Computed values

DFT-r2SCAN run on Fr2HgF4 (I4/mmm, No. 139) finished: hole mass (in the ab plane) = 1.1 m_e
DFT-r2SCAN run on Sc4Ga2S (C2/m, No. 12) finished: states at the Fermi level = 0.74 per eV per atom
DFT-r2SCAN run on Ni12Ge3Sb (P4/mmm, No. 123), recoil-free γ-ray resonance absorption by antimony-121 finished: isomer shift against InSb (Sb) = 2.87 mm/s, quadrupole coupling (Sb) = -1.54 mm/s, field gradient Vzz (Sb) = 3.51 ×10²¹ V/m², field gradient's asymmetry (Sb) = 0.00
DFT-HSE06 run on FeHgO (C2/m, No. 12) finished: density of states within about 0.2 eV of the Fermi level = 0.278 states/eV per atom, spin polarisation near the Fermi level = -25.92 %, largest spin moment on one atom = 3.280 μB
r2SCAN+rVV10 run on Ru(0001) on Ti-ended PbTiO3(100) (tetragonal perovskite structure) (remark: this method failed a lab check: a work of adhesion's change between two substrates) finished: work of separation = 2.05 J/m², work of adhesion (at most twice the metal's surface energy) = 2.05 J/m², contact angle = 112 degrees
DFT-r2SCAN run on La2MgAl7 (P-4m2) finished: field gradient Vzz (La) = 5.10 ×10²¹ V/m², field gradient's asymmetry (La) = 0.56, quadrupole coupling size (La) = 25.4 MHz, highest NQR line (La) = 5.26 MHz, field gradient Vzz (Mg) = -1.12 ×10²¹ V/m², field gradient's asymmetry (Mg) = 0.00
DFT-r2SCAN run on EuGe2 (Cmmm, No. 65) finished: colour CIELAB (L*) = 78, colour CIELAB (a*) = -1, colour CIELAB (b*) = 3, colour CIELAB (C*) = 4
r2SCAN+rVV10 shifted to the HSE06 gap run on AgPH2Se2 (C2/m, No. 12) finished: refractive index at long wavelengths = 2.41, electronic permittivity = 5.80, refractive index at 589 nm = 2.59, birefringence at long wavelengths = 0.332, birefringence at 589 nm = 0.421, onset of direct absorption at 1 per μm = 2.69 eV
r2SCAN+rVV10 with HSE06 band edges run on Ag2MgSiTe4 (I-42m, No. 121), point defect Sr_{Ag} (remark: further charges may be stable) finished: transition level above valence band (+1/-1) = 1.32 eV, transition level below conduction band (+1/-1) = 0.10 eV
r2SCAN+rVV10 with HSE06 band edges run on Cd2ZnSe2S (Cmc2_1, No. 36), point defect V_{Zn} (remark: further charges may be stable) finished: emission width at 300 K (electron capture at charge -1) = 0.35 eV
r2SCAN+U run on rutile MoO2 (P4_2/mnm, No. 136) finished: interband ε2 (0.5 eV) = 13, interband ε2 (0.75 eV) = 14, interband ε2 (1 eV) = 6.7, interband ε2 (1.25 eV) = 5.0, interband ε2 (1.5 eV) = 6.9, interband ε2 (2 eV) = 3.1
DFT-r2SCAN run on Ba6Mg7H26 (Immm, No. 71) (remark: without LO-TO splitting) finished: highest zone-center phonon frequency = 1406 cm⁻¹
DFT-r2SCAN run on GdCuSnSe2S (Cmcm) finished: net magnetic moment = 0.00 μB per atom
r2SCAN+rVV10 run on BaMg2Sb2 (0001) (P-3m1, No. 164), top layer Mg, then Sb, from the bulk band edges finished: surface ionization energy = 4.14 eV
DFT-r2SCAN run on Y2Cu3ZnGe4 (P-4m2, No. 115) finished: colour CIELAB (L*) = 78, colour CIELAB (a*) = 0.00, colour CIELAB (b*) = 1, colour CIELAB (C*) = 1
DFT-r2SCAN run on ZrCu2P2 (P-3m1, No. 164) finished: elastic constant (C11) = 253 GPa, elastic constant (C12) = 83.7 GPa, elastic constant (C13) = 82.6 GPa, elastic constant (C33) = 237 GPa, elastic constant (C44) = 51.9 GPa, elastic constant (C14) = 16.2 GPa
WC run on AgAlSnSe4 (Imma, No. 74), point defect Br_{Se} (next to 1 Ag, 2 Al and 1 Sn), 1 in 16 finished: calculated gap between filled and empty levels = 0.000 eV
DFT-PBEsol run on Nb2Ir3Zn (P4/mmm, No. 123), on the lattice of Mn2Ir3Zn finished: mean distance to the nearest neighbour = 2.581 Å, mean distance from the Nb site to its 12 nearest neighbours = 2.663 Å
mTASK run on Bi5SbWO12 (P1), +1.5% biaxial strain in the (010) plane finished: calculated smallest direct gap = 3.336 eV
DFT-r2SCAN run on Cu3Cr9Se16 (R3m) finished: formation energy = -0.73 eV per atom
DFT-PBEsol run on LaYCo (Immm), +0.8% uniaxial strain along [100] finished: lowest optical phonon at the zone centre (negative if imaginary) = 55.86 cm⁻¹
r2SCAN+rVV10 run on K2TaCl6 (I4/mmm, No. 139) finished: energy above hull = 7 meV/atom, cohesive energy = 3.96 eV/atom, density = 3.32 g/cm³, formation energy with spin-orbit coupling = -1.952 eV/atom [experiment: K2TaCl6 (phase not stated): density 3.017 g/cm³, formation enthalpy -1648 kJ/mol, or -1.898 eV/atom (single crystal, 298 K)]
r2SCAN+rVV10 run on TiHSeCl (R3m, No. 160) finished: energy above hull = 21 meV/atom, cohesive energy = 4.04 eV/atom, density = 4.31 g/cm³
r2SCAN and HSE06 run on Mg2In3TiS8 (R-3m, No. 166) finished: electronic permittivity = 5.72, ionic permittivity = 6.13, refractive index = 2.39, birefringence = 0.081, reflectance below the gap = 0.168, electronic polarisability = 44.8 Å³ per formula unit
PET-OMat-S (machine-learned potential) run on Cr3Al2C2 (Cmmm, No. 65) (remark: not the ground state) finished: lowest optical phonon at the zone centre (negative if imaginary) = -230.5 cm⁻¹
DFT-r2SCAN run on B17N15 (0001) (R3m, No. 160) finished: surface energy = 0.06 J/m²
DFT-r2SCAN run on UPd2Sn (Pnma, No. 62) finished: mean Bader basin volume (U) = 20.9 Å³, mean Bader basin volume (Pd) = 19.4 Å³, mean Bader basin volume (Sn) = 21.6 Å³
DFT-r2SCAN run on MnRu5Ir6 (Cmmm) finished: net magnetic moment = 0.00 μB per atom
DFT-HSE06 run on α-BeCl2 finished: calculated least direct gap = 8.05 eV, calculated band gap with spin-orbit coupling = 7.85 eV
DFT-HSE06 run on wurtzite GaN, Ge_{Ga}–P_{N} pair finished: binding energy (positive if they attract) (Fermi level at the valence band's top) = -0.02 eV, binding energy (positive if they attract) (Fermi level at mid-gap) = 0.14 eV, binding energy (positive if they attract) (Fermi level at the conduction band's bottom) = 0.14 eV, binding energy (positive if they attract) (between neutral defects) = 0.14 eV
DFT-r2SCAN run on IrP2 (P2_1/c, No. 14) finished: electronic permittivity = 15.0, ionic permittivity = 5.25, refractive index = 3.88, birefringence = 0.164, reflectance below the gap = 0.348, electronic polarisability = 9.01 Å³ per formula unit
DFT-r2SCAN run on Pd3In7 (Im-3m, No. 229) finished: resistivity at 300 K = 13.0 μΩ cm